Computed values

VSeBr in C2/m, no. 12 by r2SCAN+rVV10 => ⟨μ_spin(V)⟩ including induced moments 2 μ_B
MgMnBr6 in P-31m, no. 162 by r2SCAN+U+rVV10 => ⟨μ_spin(Mn)⟩ including induced moments 3 μ_B
MnGa2I6Cl2 in C2/m by r2SCAN+U+rVV10 => ⟨μ_spin(Mn)⟩ including induced moments 5 μ_B
Cr3Al in Pm-3n, no. 223 by r2SCAN (remark: The state that began with all its spins parallel has lost its moments, and lies 157 meV per spin above this order in r2SCAN, which is far less than parallel spins do in the model. So its spins don't follow the model, and none of these values can be relied on) => ⟨μ_spin(Cr)⟩ including induced moments 3.16 μ_B
KTi2Cl6 in C2/m, no. 12 by r2SCAN+U+rVV10 => ⟨μ_spin(Ti)⟩ including induced moments 1.5 μ_B
BiCu3Ni4O12 in Im-3, no. 204 by r2SCAN => ⟨μ_spin(Ni)⟩ including induced moments 1 μ_B
CaMnMo2O8 in I-4m2, no. 119 by r2SCAN+U => ⟨μ_spin(Mn)⟩ including induced moments 5 μ_B
TlCrSn2Cl8 in P-1, no. 2 by r2SCAN+U+rVV10 (remark: Some of its fitted couplings may be false, so none of these values can be relied on) => ⟨μ_spin(Cr)⟩ including induced moments 3 μ_B